| Formula | Symmetry | Case | Method | Volume per atom [Å³/atom] |
|---|---|---|---|---|
| Nb3Ru6InGa2 | Immm, orthorhombic | - | PET-OMAD-S (machine-learned potential) | 15 |
| MgZrTeO6 | P312, trigonal | +2% isotropic strain within the (11-20) plane | PBEsol | 12 |